- MgAgZn2 [I4/mmm]: PBEsol cell volume V (8 atoms) 126.0 Å³
- trigonal TaCrMo4N6 [P3m1]: PET-OMat-S (machine-learned potential) unit-cell volume 119.6 Å³, number of formula units Z 1
- tetragonal NbZnNO [P4/nmm]: BEEF-vdW cell volume V (8 atoms) 90.62 Å³, volume per atom 11.33 Å³
- tetragonal K2CaMgP2 [P-4m2]: PBEsol cell volume V (6 atoms) 163.6 Å³
- tetragonal LaCuAs2 [I4/mmm]: r2SCAN unit cell volume (16 atoms) 333.4 Å³
- orthorhombic MnCoNi2B2 [Fmm2]: PBEsol unit cell volume (24 atoms) 205.3 Å³, volume per atom 8.555 Å³
- monoclinic Ti2Ru5Al3 [P2/m]: PET-OMat-S (machine-learned potential) unit cell volume 140.1 Å³, number of atoms in the cell 10
- ScP5 [P21/m]: r2SCAN unit-cell volume 224.6 Å³, number of atoms in the cell 12
- monoclinic AsP5 [Cm]: r2SCAN+D3(BJ) cell volume V 245.2 Å³, number of formula units Z 2
- tetragonal HfCdMg2 [P4/mmm]: LDA unit cell volume 78.56 Å³, number of formula units Z 1
- CoAl2 [I4/mmm]: PET-OMat-S (machine-learned potential) unit cell volume (6 atoms) 77.67 Å³, volume per atom 12.95 Å³
- Ni6ZnSn [P-6m2]: r2SCAN volume of the unit cell (Z = 1) 95.05 Å³
- hexagonal NbPbS2 [P63/mmc]: PET-OMAD-S (machine-learned potential) unit cell volume 170.6 Å³, number of formula units Z 2
- MgAl3B8 [Pmmm]: PBEsol cell volume (12 atoms) 103.1 Å³
- inverse perovskite LiSrH3 [Pm-3m]: PET-OMat-S (machine-learned potential) unit cell volume 54.99 Å³, number of formula units Z 1
- tetragonal Ti2VSi2 [P4/mbm]: HSE06 conventional cell volume 142.5 Å³, number of formula units Z 2
- cubic BaCaTi2O6 [Fm-3m]: PBEsol unit cell volume 482.0 Å³, number of atoms in the cell 40, volume per atom 12.05 Å³
- orthorhombic Ca2MgTe2S [Immm]: HSE06 volume of the unit cell (12 atoms) 331.3 Å³
- cubic PdIn3 [Pm-3m]: PBEsol cell volume V (Z = 1) 82.05 Å³, volume per atom 20.51 Å³
- hexagonal Mg3BeO4 [P63mc]: PET-OMAD-S (machine-learned potential) unit cell volume 168.1 Å³, number of formula units Z 2
- monoclinic Zr2TiC2 [C2/m]: r2SCAN unit cell volume (20 atoms) 291.1 Å³, volume per atom 14.55 Å³
- orthorhombic HfIr2 [Pnma]: r2SCAN cell volume V 192.2 Å³, number of atoms in the cell 12
- 2H-Au: r2SCAN+rVV10 unit cell volume (2 atoms) 34.50 Å³
- orthorhombic Th3Rh [Pnma]: r2SCAN volume of the unit cell 454.6 Å³, number of atoms in the cell 16, volume per atom 28.41 Å³
- monoclinic C2I4O2Pt2 [C2/c]: r2SCAN+D3(BJ) conventional cell volume (Z = 4) 1155 Å³
- monoclinic Pd8AsS2 [C2/m]: r2SCAN conventional cell volume 335.1 Å³, number of atoms in the cell 22
- tetragonal La2O2ClI [P4mm]: HISS+SOC cell volume V 138.5 Å³, number of formula units Z 1
- cubic Fe4SbAs [F-43m]: PBE volume of the conventional unit cell (96 atoms) 1417 Å³, volume per atom 14.76 Å³
- tetragonal Rb2SeBr4 [I4/mmm]: SG4 volume of the conventional unit cell (14 atoms) 541.4 Å³
- antifluorite K2Se [Fm-3m]: SevenNet-l3i5+D3(BJ) (machine-learned potential) unit cell volume 439.1 Å³, number of atoms in the cell 12, volume per atom 36.59 Å³
- rhombohedral Ga3AlBN5 [R3m]: N12 cell volume (hexagonal axes, Z = 3) 297.7 Å³, volume per atom 9.922 Å³
- monoclinic Li2MnSnO4 [Pc]: r2SCAN conventional cell volume 194.9 Å³, number of atoms in the cell 16